r2SCAN with HSE06 band edges gives nitrogen at the sulfur position (N$_{S}$) in stannite ZnCu$_{2}$GeS$_{4}$ a transition level ε(0/-) measured from the VBM of 0.76 eV and a transition level ε(0/-) measured down from the CBM of 0.88 eV. HSE06 hybrid DFT predicts that the tungsten–barium complex (W$_{Hf}$–Ba$_{Hf}$) in monoclinic HfO$_{2}$ (remark: some electrons of Ba_Hf–W_Hf(-3) may be the host's own) has a transition level ε(2-/3-) measured from the VBM of 5.51 eV and a transition level ε(2-/3-) measured down from the CBM of 0.18 eV. r2SCAN with HSE06 band edges gives the hydrogen interstitial (H$_{i}$) in AlIrTiMg (F-43m, cubic) a transition level ε(+/0) measured from the VBM of 1.50 eV and a transition level ε(+/0) measured down from the CBM of 0.13 eV. HSE06 hybrid DFT gives magnesium at the aluminum position (Mg$_{Al}$) in Al$_{3}$DyCl$_{12}$ (P3$_{1}$12, trigonal) (Wyckoff position 3b (0.93, 0.07, 5/6)) (remark: further charges may be stable; 4f levels left out) a transition level ε(0/-) measured from the VBM of 0.62 eV and a transition level ε(0/-) measured down from the CBM of 5.08 eV. HSE06 hybrid DFT gives cobalt at the gallium position (Co$_{Ga}$) in Ga$_{2}$Na$_{8}$O$_{7}$ (P2$_{1}$/c, monoclinic) (on the 4e position, fractional coordinates 0.19, 0.72, 0.15) a transition level ε(+/0) measured from the VBM of 1.33 eV, a transition level ε(+/0) measured down from the CBM of 2.65 eV, a transition level ε(0/-) measured from the VBM of 3.10 eV and a transition level ε(0/-) measured down from the CBM of 0.88 eV. r2SCAN with HSE06 band edges gives titanium at the tantalum position (Ti$_{Ta}$) in T-TaYO$_{4}$ (I4$_{1}$/a, tetragonal) (remark: further charges may be stable) a transition level ε(-/2-) measured from the VBM of 5.34 eV and a transition level ε(-/2-) measured down from the CBM of 0.71 eV. r2SCAN meta-GGA gives the fluorine–fluorine complex (F$_{O}$–F$_{O}$) in alpha-quartz SiO$_{2}$ (P3$_{2}$21, trigonal) a transition level ε(2+/0) measured from the VBM of 2.51 eV and a transition level ε(0/2-) measured from the VBM of 6.22 eV. r2SCAN with HSE06 band edges gives the hydrogen interstitial (H$_{i}$) in Al$_{5}$As$_{3}$S$_{3}$ (Pmm2, orthorhombic) (remark: further charges may be stable) a transition level ε(+/-) measured from the VBM of 1.42 eV and a transition level ε(+/-) measured down from the CBM of 0.89 eV. r2SCAN with HSE06 band edges predicts that antimony at the tin position (Sb$_{Sn}$) in SnCdF$_{6}$ (R-3, rhombohedral) has a transition level ε(+/0) measured from the VBM of 5.14 eV, a transition level ε(+/0) measured down from the CBM of 1.11 eV, a transition level ε(0/-) measured from the VBM of 5.29 eV and a transition level ε(0/-) measured down from the CBM of 0.96 eV. r2SCAN+rVV10 with HSE06 band edges gives nitrogen at the selenium position (N$_{Se}$) in As$_{2}$SeS$_{2}$ (P2$_{1}$/c, monoclinic) a transition level ε(+/0) measured from the VBM of 0.22 eV, a transition level ε(+/0) measured down from the CBM of 1.57 eV, a transition level ε(0/-) measured from the VBM of 0.63 eV and a transition level ε(0/-) measured down from the CBM of 1.17 eV. DD-RSH-CAM gives an oxygen vacancy (V$_{O}$) in TiSrO$_{3}$ (Imma, orthorhombic) (Wyckoff position 8g (0.25, 0.51, 0.25)) (remark: further charges may be stable; By its imaginary polar vibration the perfect crystal would distort at 0 K, and these numbers are for the undistorted form) a transition level ε(2+/+) measured from the VBM of 4.31 eV, a transition level ε(2+/+) measured down from the CBM of 0.00 eV, a transition level ε(+/0) measured from the VBM of 4.31 eV and a transition level ε(+/0) measured down from the CBM of 0.00 eV. r2SCAN+rVV10 with HSE06 band edges predicts that indium at the cadmium position (In$_{Cd}$) in CaAl2Si2-type Cd$_{2}$BaAs$_{2}$ has a transition level ε(+/0) measured from the VBM of 0.98 eV and a transition level ε(+/0) measured down from the CBM of 0.01 eV. r2SCAN+rVV10 with HSE06 band edges predicts that indium at the cadmium position (In$_{Cd}$) in Cd$_{2}$HgMgSe$_{4}$ (I-42m, tetragonal) (remark: further charges may be stable) has a transition level ε(+/0) measured from the VBM of 1.59 eV and a transition level ε(+/0) measured down from the CBM of 0.01 eV. r2SCAN+rVV10 with HSE06 band edges predicts that a calcium vacancy (V$_{Ca}$) in AuCa$_{2}$Sb (Fm-3m, cubic) has a transition level ε(0/-) measured from the VBM of 0.00 eV, a transition level ε(0/-) measured down from the CBM of 0.36 eV, a transition level ε(-/2-) measured from the VBM of 0.00 eV and a transition level ε(-/2-) measured down from the CBM of 0.35 eV. HSE06 hybrid DFT predicts that a bismuth antisite on the gallium site (Bi$_{Ga}$) in GaBiTeO$_{6}$ (P312, trigonal) (remark: further charges may be stable) has a transition level ε(2+/0) measured from the VBM of 1.28 eV and a transition level ε(2+/0) measured down from the CBM of 2.31 eV. HSE06 hybrid DFT predicts that interstitial H in NaAlSiO4 (Pca21) has a transition level ε(+/-) measured from the VBM of 4.70 eV and a transition level ε(+/-) measured down from the CBM of 1.82 eV. HSE06 hybrid DFT predicts that O on N's site in γ-Ge3N4 (Fd-3m) (remark: further charges may be stable) has a transition level ε(+/-) measured from the VBM of 3.38 eV and a transition level ε(+/-) measured down from the CBM of 0.06 eV. DD-RSH-CAM predicts that Al on Ge's site in Ge3Si13 (P1) (site 1a at 0.5 0.82 0.06) has a transition level ε(0/-) measured from the VBM of 0.03 eV and a transition level ε(0/-) measured down from the CBM of 1.01 eV. HSE06 hybrid DFT predicts that Se on Zn's site in Zn2SeS (P-4m2) (remark: further charges may be stable) has a transition level ε(2+/+) measured from the VBM of 0.18 eV, a transition level ε(2+/+) measured down from the CBM of 2.57 eV, a transition level ε(+/0) measured from the VBM of 0.54 eV, a transition level ε(+/0) measured down from the CBM of 2.22 eV, a transition level ε(0/2-) measured from the VBM of 2.07 eV and a transition level ε(0/2-) measured down from the CBM of 0.69 eV. DD-RSH-CAM predicts that S vacancy in Ag2In2SeS3 (C2) (site 2b at 0 0.25 0.5) (remark: further charges may be stable) has a transition level ε(2+/0) measured from the VBM of 0.60 eV and a transition level ε(2+/0) measured down from the CBM of 1.18 eV. r2SCAN with HSE06 band edges predicts that O vacancy in X2-Y2SiO5 (C2/c) (site 8f at 0.09 0.5 0.14) (remark: further charges may be stable) has a transition level ε(2+/0) measured from the VBM of 3.62 eV, a transition level ε(2+/0) measured down from the CBM of 2.89 eV, a transition level ε(0/-) measured from the VBM of 6.05 eV, a transition level ε(0/-) measured down from the CBM of 0.46 eV, a transition level ε(-/2-) measured from the VBM of 6.46 eV and a transition level ε(-/2-) measured down from the CBM of 0.05 eV. r2SCAN with HSE06 band edges gives nitrogen at the sulfur position (N$_{S}$) in keutschite (Cu$_{2}$AgAsS$_{4}$) a transition level ε(0/-) measured from the VBM of 0.04 eV and a transition level ε(0/-) measured down from the CBM of 1.16 eV. DD-RSH-CAM gives a lutetium antisite on the barium site (Lu$_{Ba}$) in Lu$_{2}$BaO$_{4}$ (Pnma, orthorhombic) (remark: further charges may be stable) a transition level ε(+/0) measured from the VBM of 5.51 eV and a transition level ε(+/0) measured down from the CBM of 0.55 eV. DD-RSH-CAM predicts that a tin antisite on the selenium site (Sn$_{Se}$) in SnSiSe$_{3}$ (P2$_{1}$/c, monoclinic) (on the 4e position, fractional coordinates 0.51, 0.72, 0.81) (remark: further charges may be stable) has a transition level ε(+/0) measured from the VBM of 0.48 eV, a transition level ε(+/0) measured down from the CBM of 1.90 eV, a transition level ε(0/-) measured from the VBM of 1.41 eV, a transition level ε(0/-) measured down from the CBM of 0.97 eV, a transition level ε(-/2-) measured from the VBM of 1.44 eV and a transition level ε(-/2-) measured down from the CBM of 0.94 eV.